Computed values

r²SCAN+U predicts that VO2 in Pnma has a mh* along b of 1.4 m₀, a hole effective mass along the c axis of 2.9 m₀ and an a-axis hole mass mh,a of 6.9 m₀.
r²SCAN+rVV10 predicts that Rb2Ce2CdSe6 in C2/m, No. 12 has a mh* along b of 1.9 m₀, a m* of holes at 5° from the a-axis of 3.3 m₀ and a m* of holes at 5° from the normal to (001) of 23 m₀.
r²SCAN+rVV10 gives Cs6Au2H3Cl in C2/m, No. 12 a mh* along b of 0.87 m₀, a m* of holes at 5° from the normal to (001) of 0.94 m₀ and a m* of holes at 5° from the a-axis of 1.4 m₀.
r²SCAN+rVV10 predicts that Ti3Sn5S12 in Pm, No. 6 has a mh* normal to the bc plane of 0.51 m₀, a mh* along b of 0.77 m₀ and a hole effective mass along the c axis of 1.6 m₀.
r²SCAN gives K2TlAsF6 in P1 an effective mass of holes at 8° to the c-axis of 1.3 m₀, a m* of holes at 7° from the a-axis of 1.5 m₀ and a hole effective mass mh* at 10° from the b* axis of 5.2 m₀.
r²SCAN gives Cu2NiSn3S8 in R-3m, No. 166 a mh* (ab plane) of 1.4 m₀ and a hole effective mass along the c axis of 3.2 m₀.
r²SCAN gives NaCeVO5 in C2/c, No. 15 a hole effective mass along the c axis of 0.71 m₀.
r²SCAN gives K3LiPu2O9 in P-3m1 a mh* (ab plane) of 4.4 m₀ and a hole effective mass along the c axis of 1.6 m₀.
r²SCAN gives Li3ErY2Se6 in C2/m, No. 12 an effective hole mass along the ab-plane normal of 0.36 m₀, an a-axis hole mass mh,a of 1.9 m₀ and a mh* along b of 1.9 m₀.
r²SCAN+rVV10 gives indium tribromide in C2/m, No. 12 an effective hole mass 4° away from the [101] direction of 1.1 m₀, a mh* along b of 3.4 m₀ and an effective hole mass 3° away from the [10−1] direction of 4.6 m₀.
r²SCAN predicts that PbCu2(SeO3)3 in P-1, No. 2 has a hole effective mass mh* at 19° from [010] of 24 m₀ and a m* of holes at 20° from the a-axis of 34 m₀.
r²SCAN+rVV10 gives CsH3PO3F in P21/c, No. 14 a mh* along b of 8.4 m₀, a mh at 10° to the (100) plane normal of 21 m₀ and an effective mass of holes at 10° to the c-axis of 37 m₀.
r²SCAN gives Ca2CdO2Cl2 in C2/m, No. 12 a m* of holes at 7° from the a-axis of 1.9 m₀, a mh* along b of 4.0 m₀ and a m* of holes at 7° from the normal to (001) of 5.6 m₀.
r²SCAN predicts that SrScO(BO3) in Pnma, No. 62 has an a-axis hole mass mh,a of 1.2 m₀, a hole effective mass along the c axis of 3.2 m₀ and a mh* along b of 6.5 m₀.
r²SCAN gives La2GdAuO6 in P-1, No. 2 an effective hole mass 7° away from the [1−10] direction of 1.6 m₀, an effective mass of holes at 11° to the c-axis of 1.8 m₀ and an effective hole mass 22° away from the [110] direction of 2.7 m₀.
r²SCAN+U+rVV10 predicts that CrTiBr6 in C2/c, No. 15 has a m* of holes at 8° from the a-axis of 3.7 m₀, a mh* along b of 24 m₀ and a m* of holes at 8° from the normal to (001) of 29 m₀.
r²SCAN gives CuVO3F in P-1, No. 2 an effective hole mass 14° away from the [110] direction of 2.1 m₀, an effective hole mass 8° away from the [10−1] direction of 12 m₀ and an effective hole mass 9° away from the [1−11] direction of 19 m₀.
r²SCAN gives La2NiGaSe5 in Cmc21 an a-axis hole mass mh,a of 0.74 m₀, a hole effective mass along the c axis of 2.3 m₀ and a mh* along b of 2.9 m₀.
r²SCAN gives CsRbRhF6 in P3m1, No. 156 a mh* (ab plane) of 21 m₀.
r²SCAN+rVV10 predicts that K2ZnSn2Se6 in P4/ncc has a mh* (ab plane) of 1.0 m₀ and a hole effective mass along the c axis of 1.7 m₀.
r²SCAN+rVV10 gives Cs3AcNp2Te6 in C2/m a m* of holes at 13° from the a-axis of 0.42 m₀, a m* of holes at 13° from the normal to (001) of 2.3 m₀ and a mh* along b of 2.4 m₀.
r²SCAN+rVV10 gives K2BaUSe4 in P2/m a mh* along b of 0.76 m₀ and a m* of holes at 6° from the a-axis of 15 m₀.
r²SCAN+rVV10 predicts that Sm2(C4O4)3·4H2O in P21/c, No. 14 has an effective hole mass 9° away from the [10−1] direction of 11 m₀, a mh* along b of 12 m₀ and an effective hole mass 10° away from the [101] direction of 27 m₀.
r²SCAN+rVV10 gives Cs5AtCl4 in I4/m, No. 87 a hole effective mass along the c axis of 0.37 m₀.
r²SCAN predicts that RbPa(BO3)2 in C2/c, No. 15 has a m* of holes at 6° from the a-axis of 2.4 m₀, a mh* along b of 3.8 m₀ and a m* of holes at 6° from the normal to (001) of 20 m₀.
r²SCAN+rVV10 gives CsHg2Br5 in P21/m a m* of holes at 12° from the normal to (001) of 4.4 m₀, a mh* along b of 7.4 m₀ and a m* of holes at 12° from the a-axis of 8.1 m₀.
r²SCAN+rVV10 gives C20H36N6NiS2 in P-1, No. 2 a hole effective mass mh* at 11° from [010] of 16 m₀ and an effective hole mass 11° away from the [1−11] direction of 30 m₀.
r²SCAN+U predicts that Tl2CaFeF6 in I4/mmm has a mh* (ab plane) of 25 m₀.
r²SCAN gives Cu2HgSiS4 in Pmn21 an a-axis hole mass mh,a of 0.60 m₀, a hole effective mass along the c axis of 1.9 m₀ and a mh* along b of 2.4 m₀.
r²SCAN gives arsenopyrite-type RuAsS a m* of holes at 5° from the a-axis of 0.98 m₀, a mh* along b of 1.0 m₀ and a m* of holes at 5° from the normal to (001) of 1.9 m₀.
r²SCAN gives InCr3Te3 in P63/m, No. 176 a mh* (ab plane) of 6.5 m₀ and a hole effective mass along the c axis of 1.2 m₀.
r²SCAN predicts that lutetium orthoniobate in P2/c, No. 13 has an effective mass of holes at 19° to the c-axis of 1.4 m₀, a mh at 19° to the (100) plane normal of 2.9 m₀ and a mh* along b of 3.9 m₀.